Computed values

Ca2Cu3Sn (space group R-3m) / DFT (r2SCAN) / cell volume V (hexagonal axes, Z = 3): 345.9 Å³ / volume per atom: 19.22 Å³
AuAgPd$_2$Sc$_2$ (space group Amm2, #38) / hybrid DFT (HSE06) / unit-cell volume: 212.8 Å³ / number of atoms in the cell: 12
Al2SiSe (space group I-42d) / DFT (PBEsol) / unit cell volume (16 atoms): 373.1 Å³ / volume per atom: 23.32 Å³
NdLiO$_2$ (space group P$\bar{4}$m2, #115) / DFT (r2SCAN) / conventional cell volume: 51.72 Å³ / number of atoms in the cell: 4
CuAg$_4$ (space group Cmcm, #63) / EAM (force field) / unit cell volume: 321.9 Å³ / number of formula units Z: 4 / volume per atom: 16.09 Å³
double perovskite TaScBa$_2$O$_6$ / hybrid DFT (HSE06) / volume of the unit cell (Z = 4): 555.6 Å³ / volume per atom: 13.89 Å³
Rh4AuMg3 (space group P4/mmm) / DFT (PBEsol) / conventional cell volume (Z = 1): 118.4 Å³
MgCdPb2O4 (space group Pmm2) / rev-vdW-DF2 / volume of the conventional unit cell (8 atoms): 140.1 Å³
Pt$_2$Si$_3$ (space group P$\bar{3}$m1, #164) / DFT (PBEsol) / cell volume: 79.02 Å³ / number of atoms in the cell: 5 / volume per atom: 15.80 Å³
rock-salt TiN (space group Fm-3m) / SevenNet-0 (machine-learned potential) / volume of the unit cell (Z = 4): 76.94 Å³
GaBC (space group P-6m2) / DFT (r2SCAN) (remark: doubtful) / unit cell volume (3 atoms): 32.56 Å³ / volume per atom: 10.85 Å³
BrCl (space group C2/m) / r2SCAN+rVV10 / cell volume: 788.9 Å³ / number of atoms in the cell: 24
Y$_3$Si$_2$ (space group P6$_3$mc, #186) / DFT (r2SCAN) / volume of the unit cell (Z = 10): 1226 Å³
MgY (space group P4/nmm, #129) / DFT (r2SCAN) / unit cell volume: 112.6 Å³ / number of formula units Z: 2
OsRe$_6$CN$_2$ (space group P$\bar{6}$m2, #187) / DFT (r2SCAN) / unit cell volume (10 atoms): 117.1 Å³ / volume per atom: 11.71 Å³
NiMg$_2$Li (space group Fm$\bar{3}$m, #225) / DFT (r2SCAN) / unit-cell volume: 251.5 Å³ / number of atoms in the cell: 16
Be$_5$Co$_4$V (space group P4/mmm, #123) / DFT (r2SCAN) / unit cell volume: 89.60 Å³ / number of formula units Z: 1 / volume per atom: 8.960 Å³
PdRhSc$_2$ (space group Fm$\bar{3}$m, #225) / hybrid DFT (HSE06) / volume of the conventional unit cell: 275.7 Å³ / number of formula units Z: 4 / volume per atom: 17.23 Å³
Al$_2$LiNaSe$_4$ (space group I$\bar{4}$, #82) / DFT (PBEsol) / unit-cell volume (16 atoms): 394.7 Å³
CaF2-type CoSi$_2$ / MACE-MPA-0 (machine-learned potential) / cell volume V (12 atoms): 155.6 Å³
Au$_8$Mo (space group I4/mmm, #139) / EAM (force field) / conventional cell volume (18 atoms): 307.3 Å³
Rb2KCu3Bi2 (space group R-3m) / SOGGA / volume of the conventional unit cell (hexagonal axes, 24 atoms): 717.6 Å³
AgSr$_2$P (space group R$\bar{3}$m, #166) / MACE-MPA-0 (machine-learned potential) / unit cell volume (hexagonal axes): 396.4 Å³ / number of atoms in the cell: 12
ZnCu$_2$GeTe$_4$ (space group I$\bar{4}$2m, #121) / BEEF-vdW / unit cell volume: 462.0 Å³ / number of formula units Z: 2